First-principles data

Calculations on Al1 C1 Nb1 Ti1 in P-3m1 with r2SCAN meta-GGA yield a product of λ and the phonons' mean square energy in r2SCAN, with any correction for spin-orbit coupling of 322 meV² and a logarithmic mean energy of the phonons that couple in r2SCAN, with any correction for spin-orbit coupling of 29.9 meV.
With r2SCAN meta-GGA, we obtain for Y6N5 in C2/m a product of λ and the phonons' mean square energy in r2SCAN, with any correction for spin-orbit coupling of 365 meV² and a logarithmic mean energy of the phonons that couple in r2SCAN, with any correction for spin-orbit coupling of 34.4 meV.
With r2SCAN meta-GGA, we obtain for Sc1 Zr7 in Immm a product of λ and the phonons' mean square energy in r2SCAN, with any correction for spin-orbit coupling of 85 meV² and a logarithmic mean energy of the phonons that couple in r2SCAN, with any correction for spin-orbit coupling of 14.7 meV.